At the r2SCAN level, Zn2Ta3N (P4132) shows a cell volume (Z = 4) of 335.5 Å³ and a volume per atom of 13.98 Å³.

According to SevenNet-l3i5 (machine-learned potential), θ-Ga2Cu (P4/mmm) has a volume of the conventional unit cell of 50.50 Å³, a number of atoms in the cell of 3 and a volume per atom of 16.83 Å³.

At the rev-vdW-DF2 level, Ca2CN2I2 (C2/m) shows a conventional cell volume (Z = 2) of 354.6 Å³ and a volume per atom of 25.33 Å³.

According to PBEsol, body-centered cubic Nb has a volume of the conventional unit cell of 35.10 Å³ and a number of atoms in the cell of 2.

According to LDA, Ni2Pt2Co3Mn (P-4m2) has a unit cell volume of 91.80 Å³ and a number of atoms in the cell of 8.

According to PBE, Fe2Ca3O6 (I4/mmm) has a unit cell volume (Z = 2) of 275.4 Å³.

According to r2SCAN, CoNiCa2O6 (P21/c) has a unit cell volume (Z = 2) of 200.8 Å³.

According to r2SCAN, Sb2InGaS6 (R3) has a unit-cell volume (hexagonal axes, 30 atoms) of 718.2 Å³.

At the r2SCAN level, Pd3Ni3Si2B (P-62m) shows a volume of the conventional unit cell of 104.8 Å³ and a number of atoms in the cell of 9.

At the r2SCAN level, YAl3N4 (Cm) shows a conventional cell volume of 195.5 Å³, a number of atoms in the cell of 16 and a volume per atom of 12.22 Å³.

At the PBE level, Ga4NAs3 (P3m1) shows a cell volume V (Z = 1) of 166.8 Å³.

At the r2SCAN level, Fe3Al2B2 (Cmmm) shows a unit cell volume (Z = 2) of 140.0 Å³.

At the vdW-DF-cx level, SnLiN (P63mc) shows a unit cell volume (Z = 2) of 92.16 Å³.

At the r2SCAN+U level, Ca3Co2O5 (R-3m) shows a unit cell volume (hexagonal axes, 30 atoms) of 357.3 Å³ and a volume per atom of 11.91 Å³.

At the r2SCAN level, SnCuPd2 (Pmma) shows a unit cell volume (16 atoms) of 247.2 Å³ and a volume per atom of 15.45 Å³.

According to r2SCAN+SOC, Ir2Zn3 (R-3m) has a conventional cell volume (hexagonal axes) of 205.9 Å³ and a number of formula units Z of 3.

According to r2SCAN, Sn2PbSeTe2 (P3m1) has a volume of the unit cell of 188.4 Å³ and a number of atoms in the cell of 6.

At the HSE06 level, IrFe3Hf4 (P4/mmm) (remark: doubtful) shows a cell volume of 138.5 Å³, a number of formula units Z of 1 and a volume per atom of 17.31 Å³.

According to BLYP+U, Cu2CdSiTe3Se (Cm) has a unit-cell volume (Z = 2) of 471.9 Å³.

According to r2SCAN+rVV10, zinc-blende InSb (F-43m) has a cell volume V of 278.0 Å³, a number of atoms in the cell of 8 and a volume per atom of 34.75 Å³.

At the PBEsol level, AuAsSe (P21/m) shows a cell volume (6 atoms) of 119.8 Å³.

According to PBEsol, PbCsBr3 (I4/mcm) has a volume of the unit cell of 784.3 Å³ and a number of atoms in the cell of 20.

According to MACE-MPA-0 (machine-learned potential), Os2B3 (P63/mmc) has a conventional cell volume of 94.64 Å³ and a number of formula units Z of 2.

At the TM level, AlHf4TiC2 (P-6m2) shows a volume of the conventional unit cell of 131.1 Å³ and a number of atoms in the cell of 8.